Computed values

Ra2LuPaO6 (#12) by DFT (r2SCAN) -> cell volume V (Z = 2) 338.6 Å³
AlTa2O6 (#136) by DFT (r2SCAN) -> cell volume V 192.6 Å³, number of atoms in the cell 18
B4PAsSb2 (#160) by DFT-LDA -> cell volume V (hexagonal axes, 24 atoms) 359.6 Å³, volume per atom 14.98 Å³
RhBi2 (P21/c) by r²SCAN+D3(BJ)-ATM -> cell volume V 293.5 Å³, number of atoms in the cell 12, volume per atom 24.46 Å³